DFT results

formula; space group; case; theory; result
CoS2O8; C2/m; -; r2SCAN+U+rVV10; "slope of Eg versus pressure 53.9 meV/GPa; theoretical derivative of the band gap with respect to ln V -0.88 eV; theoretical direct band gap deformation potential ∂Eg,dir/∂ln V -1.09 eV; logarithmic derivative of the magnetic moment with respect to volume 0.68; modulus of hydrostatic compression 16.4 GPa"
La15Mg4Al intermetallic; P4/mmm; -; r2SCAN meta-GGA; "first-neighbor distance r(La–La) 3.28 Å; minimum La–Al interatomic distance 3.45 Å; minimum La–Mg interatomic distance 3.49 Å"
Sm4N2S3; C2/m; -; r2SCAN + spin-orbit coupling; "intrinsic Seebeck coefficient along the direction of highest electrical conductivity at 900 K -588 μV/K; Seebeck coeff. (intrinsic, 2nd most conductive direction, 900 K) 982 μV/K; Seebeck coeff. (intrinsic, 3rd most conductive direction, 900 K) -633 μV/K"
copper chromium sulfide (Cu2CrS4); P-42m; (001) in-plane biaxial strain of +2%; DFT-LDA; minimum optical phonon frequency ω_min at the Γ point (imaginary modes negative) 93.58 1/cm
La8NiAu2 intermetallic; C2/m; -; r2SCAN meta-GGA; maximum ρλ over the transport axes 30.4 ×10⁻¹⁶ Ω m²
HfZrAl2 intermetallic; Amm2; -; GGA-PBEsol; "minimum optical phonon frequency ω_min at the Γ point (imaginary modes negative) 109.0 1/cm; electron-phonon interaction constant lambda 0.474; electron MFP at 300 K 4.550 nm"
yttrium hafnium nitride (YHf4N4); I4/m; -; r2SCAN meta-GGA; "degree of current spin polarization (negative when minority-spin dominated) 0.00 %; smallest principal plasma frequency 3.99 eV; largest principal plasma frequency 4.70 eV; ρ0λ 16.9 10⁻¹⁶ Ω m²; product of bulk resistivity and mean free path along the most favourable axis 15.2 10⁻¹⁶ Ω m²; resistivity–mean free path product along the least favorable axis 17.9 10⁻¹⁶ Ω m²"
Zr3CoC; Cmcm; -; r2SCAN meta-GGA; "mean Bader basin volume V_Bader of Zr 15.4 Å^3; mean Bader basin volume V_Bader of Co 22.9 Å^3; mean Bader basin volume V_Bader of C 14.8 Å^3"
VNa2OF4; C2/c; T = 300 K; r2SCAN+U; "median mean free path Λ of thermal energy carriers 8.0 nm; median group velocity of heat-carrying phonons 2.5 km/s; median lifetime of heat-carrying phonons 2.4 ps"
c-In2O3; -; W on the In site adjacent to Zr on the In site; HSE06 hybrid DFT; "charge-state transition level (4+/3+) referenced to the VBM 2.11 eV; charge-state transition level (4+/3+) under the CBM 0.50 eV"
YPd2Ag intermetallic; Fm-3m; -; r2SCAN meta-GGA; cell volume per atom 18.4 Å^3/atom
P4/mmm MnIr(112) on Fm-3m CoSi2(110); -; -; r2SCAN+rVV10; "work of separation per unit area 4.20 J/m^2; shortest distance across the interface 2.36 Å; V_CPD -0.69 eV"
Zr2IrAl3 intermetallic; R-3m; (11-23) face; r2SCAN meta-GGA; work function φ 4.04 eV
niobium silicide (Nb3Si2); P4/mbm; -; HSE06 hybrid DFT; compression modulus 212 GPa
Sr2MgRh4Bi3; P-4m2; -; r2SCAN meta-GGA; "hyperbolic window width 0.00 eV; mean imaginary part of the interband dielectric function from 800 to 2500 nm 30"
Au2PdGa intermetallic; P4/mmm; -; r2SCAN meta-GGA; density of states at the Fermi level 0.52 per eV per atom